Simulation summary

When CsFeF4 (space group P4/nmm) is calculated with r²SCAN+U, the unit-cell volume is 399.8 Å³ and the number of formula units Z is 4.

When Zr$_2$MoAu (space group Fm-3m, cubic) is calculated with PET-OMat-S (machine-learned potential), the unit-cell volume (Z = 4) is 307.0 Å³.

We ran vdW-DF-cx on TiCl4 (space group P2/c) and found that its unit-cell volume is 246.7 Å³ and its number of atoms in the cell is 10.

We ran r2SCAN on MnPdPt$_2$O$_6$ (space group Cmmm, orthorhombic) (remark: not the ground state) and found that its unit-cell volume is 226.8 Å³ and its number of atoms in the cell is 20.

When LuVBi$_2$ (space group P-3m1, trigonal) is calculated with r²SCAN+rVV10, the unit-cell volume is 105.8 Å³ and the number of formula units Z is 1.

When TiNbAl$_6$ (space group C2/m, monoclinic) is calculated with PET-MAD-S 1.6 (machine-learned potential), the unit-cell volume is 250.8 Å³ and the number of atoms in the cell is 16.

We ran PBEsol on Sn$_4$SiCGe$_4$ (space group P1, triclinic) and found that its unit-cell volume (Z = 1) is 237.2 Å³.

We ran HSE06 on chalcopyrite silver gallium ditelluride and found that its unit-cell volume (16 atoms) is 494.2 Å³ and its volume per atom is 30.89 Å³.

We ran LDA on Cd$_5$STe$_4$ (space group R3m, rhombohedral) and found that its unit-cell volume (hexagonal axes) is 936.2 Å³, its number of formula units Z is 3 and its volume per atom is 31.21 Å³.

We ran r²SCAN+D4 on LiTe (space group Pmmn, orthorhombic) and found that its unit-cell volume (4 atoms) is 104.5 Å³.

When CaRhZn4 (space group F-43m) is calculated with r2SCAN, the unit-cell volume (Z = 4) is 373.0 Å³ and the volume per atom is 15.54 Å³.

When ScHf$_4$N$_4$ (space group I4/m, tetragonal) is calculated with r2SCAN, the unit-cell volume (18 atoms) is 232.0 Å³ and the volume per atom is 12.89 Å³.

When BiScSeTe$_2$ (space group R-3m, rhombohedral) is calculated with optPBE-vdW, the unit-cell volume (hexagonal axes) is 957.0 Å³, the number of atoms in the cell is 30 and the volume per atom is 31.90 Å³.

When aluminum(III) oxide (Al$_2$O$_3$) (space group R3m, rhombohedral) is calculated with PBE, the unit-cell volume (hexagonal axes, Z = 3) is 139.5 Å³ and the volume per atom is 9.301 Å³.

When titanite-type CaGe$_2$O$_5$ (space group C2/c, monoclinic) is calculated with SevenNet-0 (machine-learned potential), the unit-cell volume is 379.4 Å³ and the number of atoms in the cell is 32.

We ran r²SCAN+rVV10 on Ga$_{15}$WSe$_{40}$ (space group P1, triclinic) and found that its unit-cell volume is 1436 Å³ and its number of formula units Z is 1.

When Y$_{11}$Ru$_4$In$_9$ (space group Cmmm, orthorhombic) is calculated with r2SCAN, the unit-cell volume is 1158 Å³ and the number of atoms in the cell is 48.

We ran PET-OMat-S (machine-learned potential) on Fe2CoPt2 (space group I4mm) and found that its unit-cell volume is 132.6 Å³, its number of atoms in the cell is 10 and its volume per atom is 13.26 Å³.

When Li2NaInI4 (space group P2/m) is calculated with r2SCAN, the unit-cell volume is 263.1 Å³, the number of formula units Z is 1 and the volume per atom is 32.88 Å³.

We ran r2SCAN on Hf3In2N2 (space group R-3m) and found that its unit-cell volume (hexagonal axes) is 343.8 Å³, its number of formula units Z is 3 and its volume per atom is 16.37 Å³.

When BaTm$_2$S$_4$ (space group Pnma, orthorhombic) is calculated with HSE06, the unit-cell volume (Z = 4) is 696.6 Å³ and the volume per atom is 24.88 Å³.

When Fr$_3$SnBr$_5$ (space group P4/mmm, tetragonal) is calculated with r²SCAN+rVV10, the unit-cell volume (Z = 1) is 415.8 Å³.

When InTaSe$_4$ (space group P2/c, monoclinic) is calculated with r²SCAN+D3(BJ)-ATM, the unit-cell volume is 295.2 Å³ and the number of formula units Z is 2.

We ran r2SCAN on Ca$_4$CuAu (space group C2/c, monoclinic) and found that its unit-cell volume (24 atoms) is 710.4 Å³.